{"compound": "Ca2Ni3IrP4", "space_group": "P-4m2", "method": "DFT-r2SCAN", "magnetic moment per atom [μ_B/atom]": 0.00}
{"compound": "AlGe8As", "space_group": "R3m", "method": "r2SCAN+rVV10", "magnetic moment per atom [μ_B/atom]": 0.00}
{"compound": "tetragonal Fe5Al4Si(110) slab", "space_group": "P4/mmm, No. 123", "system": "t_film = 4.0 Å", "method": "PBEsol+SOC", "magnetic moment per atom [μ_B/atom]": 0.90}
{"compound": "tetragonal Bi3O2S3", "space_group": "I4/mmm, No. 139", "method": "r2SCAN+D4", "magnetic moment per atom [μ_B/atom]": 0.00}
{"compound": "tetragonal LaMn3AlN4", "space_group": "P42/m, No. 84", "method": "DFT-r2SCAN", "magnetic moment per atom [μ_B/atom]": 0.00}
{"compound": "monoclinic Hg3PaSe2F6", "space_group": "C2/m, No. 12", "method": "r2SCAN+rVV10", "magnetic moment per atom [μ_B/atom]": 0.00}
{"compound": "orthorhombic Fr4SF2", "space_group": "Cmmm, No. 65", "method": "r2SCAN+rVV10", "magnetic moment per atom [μ_B/atom]": 0.00}
{"compound": "monoclinic TlSbO2", "space_group": "C2/c, No. 15", "method": "r2SCAN+rVV10", "magnetic moment per atom [μ_B/atom]": 0.00}
{"compound": "orthorhombic CaHf5Pd", "space_group": "Pmma, No. 51", "method": "DFT-r2SCAN", "magnetic moment per atom [μ_B/atom]": 0.00}
{"compound": "orthorhombic Ba4SrO5", "space_group": "Cmcm, No. 63", "method": "DFT-HSE06", "magnetic moment per atom [μ_B/atom]": 0.00}
{"compound": "orthorhombic CaVO3", "space_group": "Cmcm, No. 63", "method": "DFT-HSE06", "magnetic moment per atom [μ_B/atom]": 0.20}
{"compound": "FePd7", "space_group": "Fm-3m", "method": "DFT-r2SCAN", "magnetic moment per atom [μ_B/atom]": 0.75}
{"compound": "monoclinic Li3Hg2PtO6", "space_group": "C2/m, No. 12", "method": "DFT-r2SCAN", "magnetic moment per atom [μ_B/atom]": 0.00}
{"compound": "tetragonal MnIr5Zn2B2", "space_group": "P4/mbm, No. 127", "method": "DFT-r2SCAN", "magnetic moment per atom [μ_B/atom]": 0.00}
{"compound": "tetragonal NiIr", "space_group": "I41/amd, No. 141", "method": "DFT-r2SCAN", "magnetic moment per atom [μ_B/atom]": 0.00}
{"compound": "hexagonal LaAmI6", "space_group": "P-6, No. 174", "system": "(1+1) SL", "method": "BLYP+U+SOC", "magnetic moment per atom [μ_B/atom]": 0.68}